DFT results

We ran r2SCAN+rVV10 on 87SiO₂-13ZrO₂ glass (mol%) (remark: a learned potential made the glass; the cells have voids) and found that its electronic contribution to the dielectric constant is 2.32 and its static dielectric constant ε0 is 4.59.

We ran r2SCAN+rVV10 on 89.5TiO₂-5.3La₂O₃-5.3ZrO₂ glass (mol%) (remark: a learned potential made the glass) and found that its electronic contribution to the dielectric constant is 5.48 and its static dielectric constant ε0 is 33.3.

We ran r2SCAN+rVV10 on amorphous Pb48Te52 oxide (remark: a learned potential made the glass) and found that its electronic contribution to the dielectric constant is 4.51 and its static dielectric constant ε0 is 21.2.

When Si₄₂.₈₆N₅₇.₁₄ glass is calculated with r2SCAN+rVV10 (remark: a learned potential made the glass), the electronic contribution to the dielectric constant is 4.16 and the static dielectric constant ε0 is 8.64.

We ran r2SCAN+rVV10 on 37.6B₂O₃-58.2SiO₂-4.3P₂O₅ glass (mol%) (remark: a learned potential made the glass; the cells have voids) and found that its electronic contribution to the dielectric constant is 2.14 and its static dielectric constant ε0 is 3.66.

We ran r2SCAN+rVV10 on 55SnO₂-45ZnO glass (mol%) (remark: a learned potential made the glass) and found that its electronic contribution to the dielectric constant is 4.33 and its static dielectric constant ε0 is 15.1.

We ran r2SCAN+rVV10 on amorphous Hf64Sc28Zr8 oxynitride with 22% N (remark: a learned potential made the glass) and found that its electronic contribution to the dielectric constant is 5.16 and its static dielectric constant ε0 is 24.2.

When Ge₂₄Se₆₂Te₁₄ glass is calculated with r2SCAN+rVV10 (remark: a learned potential made the glass), the electronic contribution to the dielectric constant is 6.96 and the static dielectric constant ε0 is 10.0.

We ran r2SCAN+rVV10 on Hf₀.₅₂Sc₀.₄₈O₁.₀₉₁N₀.₄₄₆ glass (remark: a learned potential made the glass) and found that its electronic contribution to the dielectric constant is 5.22 and its static dielectric constant ε0 is 23.0.

We ran r2SCAN+rVV10 on 68.4TiO₂-23.7La₂O₃-7.9Al₂O₃ glass (mol%) (remark: a learned potential made the glass) and found that its electronic contribution to the dielectric constant is 4.48 and its static dielectric constant ε0 is 23.5.

When 66SiO₂-25TiO₂-9SrO glass (mol%) is calculated with r2SCAN+rVV10 (remark: a learned potential made the glass), the electronic contribution to the dielectric constant is 2.76 and the static dielectric constant ε0 is 7.05.

When 83.7TiO₂-16.3Nb₂O₅ glass (mol%) is calculated with r2SCAN+rVV10 (remark: a learned potential made the glass), the electronic contribution to the dielectric constant is 5.31 and the static dielectric constant ε0 is 28.0.

When 66.1Ta₂O₅-12.5Bi₂O₃-21.4TiO₂ glass (mol%) is calculated with r2SCAN+rVV10 (remark: a learned potential made the glass), the electronic contribution to the dielectric constant is 4.56 and the static dielectric constant ε0 is 23.3.

We ran r2SCAN+rVV10 on Si₀.₉₃Al₀.₀₇O₀.₅₈₇N₀.₉₁₉ glass (remark: a learned potential made the glass) and found that its electronic contribution to the dielectric constant is 3.39 and its static dielectric constant ε0 is 7.18.

When 46Ta₂O₅-54HfO₂ glass (mol%) is calculated with r2SCAN+rVV10 (remark: a learned potential made the glass), the electronic contribution to the dielectric constant is 4.34 and the static dielectric constant ε0 is 20.1.

When amorphous Si94Zr6 oxide is calculated with r2SCAN+rVV10 (remark: a learned potential made the glass), the electronic contribution to the dielectric constant is 2.23 and the static dielectric constant ε0 is 4.09.

When 42.9B₂O₃-57.1SiO₂ glass (mol%) is calculated with r2SCAN+rVV10 (remark: a learned potential made the glass), the electronic contribution to the dielectric constant is 2.13 and the static dielectric constant ε0 is 3.51.

When 73Al₂O₃-27Ta₂O₅ glass (mol%) is calculated with r2SCAN+rVV10 (remark: a learned potential made the glass), the electronic contribution to the dielectric constant is 3.27 and the static dielectric constant ε0 is 10.7.

When Sb₄₀As₂₀Te₄₀ glass is calculated with r2SCAN+rVV10 (remark: a learned potential made the glass), the electronic contribution to the dielectric constant is 22.6 and the static dielectric constant ε0 is 50.0.

When 70TeO₂–19WO₃–7Na₂O–4Nb₂O₅ glass (mol%) is calculated with r2SCAN+rVV10 (remark: a learned potential made the glass), the electronic contribution to the dielectric constant is 4.30 and the static dielectric constant ε0 is 23.5.

We ran r2SCAN+rVV10 on 48.8SnO₂-22In₂O₃-29.3SiO₂ glass (mol%) (remark: a learned potential made the glass) and found that its electronic contribution to the dielectric constant is 3.80 and its static dielectric constant ε0 is 13.5.

We ran r2SCAN+rVV10 on 38.2SiO₂-34.4SnO₂-14.6Ga₂O₃-12.7In₂O₃ glass (mol%) (remark: a learned potential made the glass) and found that its electronic contribution to the dielectric constant is 3.48 and its static dielectric constant ε0 is 11.3.

We ran r2SCAN+rVV10 on Ge₃₁Sb₁₁S₅₈ glass (remark: a learned potential made the glass) and found that its electronic contribution to the dielectric constant is 6.91 and its static dielectric constant ε0 is 13.9.

When 79ZrO₂-21SiO₂ glass (mol%) is calculated with r2SCAN+rVV10 (remark: a learned potential made the glass), the electronic contribution to the dielectric constant is 4.21 and the static dielectric constant ε0 is 19.7.